1. AuBNi (P3̄m1): DFT-r2SCAN theoretical density 12.76 g/cm³, ΔE vs. competing phases 123 meV per atom, cohesive energy 4.80 eV per atom, total density of states (TDOS) at EF 0.35 per eV per atom
2. CaCuP (P6₃/mmc): r2SCAN+rVV10 theoretical density 4.11 g/cm³, ΔE vs. competing phases -125 meV per atom, cohesive energy 4.30 eV per atom, total density of states (TDOS) at EF 0.04 per eV per atom
3. GeO₄Si (Cmmm): DFT-r2SCAN theoretical density 5.35 g/cm³, ΔE vs. competing phases 95 meV per atom, cohesive energy 5.64 eV per atom
4. Mg₂O₇V₂ (C2/m): DFT-r2SCAN theoretical density 3.29 g/cm³, cohesive energy 5.74 eV per atom; vs measured: Mg2O7V2 (triclinic, P-1): density = 3.26 g/cm³ (calculated from X-ray cell)